First-principles data

Sr2ZnAl3 in Pmm2 by r2SCAN => dip position in the reflection spectrum 500 nm, R at the reflectance dip 37 %
Cu1 Ir2 Nb1 in I4/mmm, tetragonal by r2SCAN => dip position in the reflection spectrum 610 nm, R at the reflectance dip 52 %
Al1 Sr1 Zn1 in Pnma, orthorhombic by r2SCAN => dip position in the reflection spectrum 450 nm, R at the reflectance dip 51 %
Ni1 Sb1 Sc1 in P6₃/mmc, hexagonal by r2SCAN => dip position in the reflection spectrum 400 nm, R at the reflectance dip 37 %
Cu2 Ga1 Mg2 in Immm, orthorhombic by r2SCAN => dip position in the reflection spectrum 510 nm, R at the reflectance dip 51 %
La3 S1 Se2 in P3̄m1, trigonal by r2SCAN+rVV10 => dip position in the reflection spectrum 550 nm, R at the reflectance dip 20 %
Nb1 Ni1 Pt1 V1 in Pmmm, orthorhombic by r2SCAN => dip position in the reflection spectrum 480 nm, R at the reflectance dip 54 %
Ag1 C1 Rh1 Sr2 in P4/mmm, tetragonal by r2SCAN => dip position in the reflection spectrum 470 nm, R at the reflectance dip 44 %
Ni2 Pd1 Ti3 in P4/mmm, tetragonal by r2SCAN => dip position in the reflection spectrum 550 nm, R at the reflectance dip 42 %
Cu1 Pr1 Sn1 in P6₃/mmc, hexagonal by r2SCAN => dip position in the reflection spectrum 480 nm, R at the reflectance dip 33 %
Zr2Ta3Ir in P63/mmc by r2SCAN => dip position in the reflection spectrum 390 nm, R at the reflectance dip 45 %
TiP-type HfAs by r2SCAN => dip position in the reflection spectrum 410 nm, R at the reflectance dip 36 %
B2 Rh2 Zn1 in I4/mmm, tetragonal by r2SCAN => dip position in the reflection spectrum 690 nm, R at the reflectance dip 41 %
Bi2 Sc1 Sr1 in R3̄m, rhombohedral by r2SCAN+rVV10 => dip position in the reflection spectrum 410 nm, R at the reflectance dip 30 %
Mg1 N4 Nb1 Sc2 in P2/m, monoclinic by r2SCAN => dip position in the reflection spectrum 660 nm, R at the reflectance dip 15 %
Ir1 Rh1 Si2 Sr1 in I4̄m2, tetragonal by r2SCAN => dip position in the reflection spectrum 480 nm, R at the reflectance dip 36 %